Calculated properties

PBEsol predicts that Ir2Rh4Al3Ga3 (space group Pmmm) (+2.4% uniaxial deformation along [100]) has a theoretical band gap of 0.0 eV. HSE06 predicts that MnCr2WO8 (space group Cmmm) has a theoretical band gap of 1.7 eV. r²SCAN predicts that L21 Ru2HfAl has a theoretical band gap of 0.0 eV. HSE06 predicts that ZnC4N2H4I2 (space group P2_1/m) has a theoretical band gap of 2.7 eV. r²SCAN predicts that Zr2Ti2Co (space group C2/m) has a theoretical band gap of 0.0 eV. DSH gives Sr4Br3Cl5 (space group Pm) a theoretical band gap of 8.0 eV. PBEsol+DMFT gives Zr4NiPd3Sn4 (space group Fmm2) a theoretical band gap of 0.0 eV. HSE06 predicts that nickel(IV) oxide (space group Fm-3m) (remark: doubtful: a missing or small moment may come from starting with too little spin, or none) has a theoretical band gap of 0.0 eV. HSE06 gives Ni3Sb2 (space group Ibam) a theoretical band gap of 0.0 eV. HSE06 gives AlCl4 (space group C2/m) a theoretical band gap of 4.1 eV. r²SCAN predicts that Ta7Ru (space group Im-3m) has a theoretical band gap of 0.0 eV. HSE06 predicts that SrPbNdCoTi2O9 (space group P3c1) (remark: 4f levels left out) has a theoretical band gap of 3.6 eV. HSE06 gives K2Mg3SiAs4 (space group C222) a theoretical band gap of 1.6 eV. HSE06 predicts that Ag2FeSnSe4 (space group Pmn2_1) has a theoretical band gap of 0.9 eV. BLYP predicts that InZrAg (space group P6_3/mmc) has a theoretical band gap of 0.0 eV. r²SCAN gives Ag2MnInS4 (space group I-4) a theoretical band gap of 0.0 eV. HSE06 predicts that YTiAu2Ge2 (space group P3m1) (at the lattice parameters of YScAu2Ge2) has a theoretical band gap of 0.0 eV. r2SCAN+rVV10 predicts that yttrium mononitride (space group P6_3/mmc) has a theoretical band gap of 1.1 eV. In the lab, YN (Fm-3m) shows a band gap of 1.5 eV. LDA gives Ga4NPAs2 (space group Pm) a theoretical band gap of 0.0 eV. HSE06 predicts that NaMn6(P3O10)(P2O7)2 (space group P2_1/m) has a theoretical band gap of 5.0 eV. HSE06 gives MgAu8In2 (space group C2/m) a theoretical band gap of 0.0 eV. HSE06 predicts that Rb3TiBr6 (space group P21/c) has a theoretical band gap of 2.8 eV. r²SCAN gives Hf2ZrPd4Ge2Si2 (space group Immm) (at the lattice parameters of Hf2ZrNi4Ge2Si2) a theoretical band gap of 0.0 eV. r²SCAN gives Ir3Co (space group Pm-3m) a theoretical band gap of 0.0 eV.